Task: estimate the r²SCAN+rVV10 with HSE06 band edges result for the interface between W (110) and rock salt-type CaO (001).
Answer: n-SBH 2.17 eV